Computed values

A random substitutional alloy of Bi2S1.875Se1.125 (space group No. 62) was studied in DFT-HSE06, where its calculated band gap equals 1.80 eV.
ordered CdGe0.5Si0.5As2 (space group No. 82) was studied in GW (G₀W₀@r²SCAN), where its calculated band gap equals 1.02 eV.
NiSn (space group No. 59) was studied in HSE03, where its calculated band gap equals 0.00 eV.
Within DFT-r2SCAN, Ba4SbCl5 (space group No. 71) is found to have a calculated band gap of 1.58 eV.
Sr2Rh2Al (space group No. 15) was studied in DFT-r2SCAN, where its calculated band gap equals 0.00 eV.
Within DFT-r2SCAN, Ni6GeTe2 (100) (space group No. 107) (3.7-Å-thick slab) is found to have a calculated band gap of 0.00 eV.
Within DFT-r2SCAN, LiCr4N5 (space group No. 2) is found to have a calculated band gap of 0.00 eV.
KTlBiF6 (space group No. 65) was studied in GW (G₀W₀@HSE06), where its calculated band gap equals 5.23 eV.
ordered NaBr0.5Cl0.5 (space group No. 129) (2/2 SL) was studied in SCAN0, where its calculated band gap equals 6.87 eV.
ThTe2 (space group No. 164) (start: r²SCAN) was studied in GW (G₀W₀@r²SCAN), where its calculated band gap equals 2.13 eV.
Within DFT-r2SCAN, LaRhIn (space group P-62m) is found to have a calculated band gap of 0.00 eV.
Within DFT-r2SCAN, Pd4Cu5 (space group Immm) is found to have a calculated band gap of 0.00 eV.
Within DFT-HSE06, Li2U3V2O15 (space group No. 141) is found to have a calculated band gap of 4.27 eV.
Within DFT-HSE06, SrBi2F11 (space group No. 72) is found to have a calculated band gap of 0.00 eV.
Within GW (G₀W₀@r²SCAN), Ga2AlPAs2 (space group No. 8) is found to have a calculated band gap of 2.13 eV.
Within DFT-HSE06, ZnCoO(PO4) (space group No. 2) is found to have a calculated band gap of 3.06 eV.
Within DFT-HSE06, KNbSiO5 (space group No. 15) is found to have a calculated band gap of 4.29 eV.
In the lab, ZrGe (Pnma) shows a band gap of 0 eV (metallic, no gap). Within vdW-DF3-opt1, ZrGe (space group Pnma) is found to have a calculated band gap of 0.00 eV.
Within vdW-DF2, MnRh2Al (space group P4/mmm) is found to have a calculated band gap of 0.00 eV.
MgGa2Te3Se (space group No. 1) was studied in DFT-HSE06, where its calculated band gap equals 2.37 eV.
AgCu2Al (space group No. 59) was studied in DFT-HSE06, where its calculated band gap equals 0.00 eV.
Within DD-PBE0, K2PbHfTe4 (space group No. 10) (at a pressure of 1 GPa) is found to have a calculated band gap of 0.81 eV.
Sr3Ti2SnO9 (space group No. 164) (uniaxial strain ∥ [11-20]: -1.2%) was studied in evGW@r²SCAN, where its calculated band gap equals 5.40 eV.
Measurements on HgTe (phase not stated) find a band gap of 0.0 eV (zero-gap material). HgTe (space group No. 136) was studied in MS-B86bl, where its calculated band gap equals 0.00 eV.
Within DFT-HSE06, MgBe8C3N2 (space group No. 164) is found to have a calculated band gap of 2.26 eV.
Ca2Pt3Au3Al4 (space group Cmmm) was studied in DFT-r2SCAN, where its calculated band gap equals 0.00 eV.
Rh2IrPd (space group No. 166) was studied in DFT-r2SCAN, where its calculated band gap equals 0.00 eV.
SrBi4Ti4O15 (space group No. 139) was studied in DFT-HSE06, where its calculated band gap equals 2.91 eV.
Measurements on La5CuTi2O7S5 (Pnma) find a band gap of 1.9 eV. Within DFT-r2SCAN, La5CuTi2O7S5 (space group No. 62) is found to have a calculated band gap of 1.50 eV.
BaLa2PbO6 (space group No. 148) was studied in mBJ, where its calculated band gap equals 3.52 eV.
NaFeClBr3 (space group No. 1) (using the AgFeClBr3 cell parameters) was studied in DFT-HSE06, where its calculated band gap equals 3.14 eV.
Within DD-r²SCANH with spin-orbit coupling, Hf3SnO8 (space group No. 3) is found to have a calculated band gap of 6.53 eV.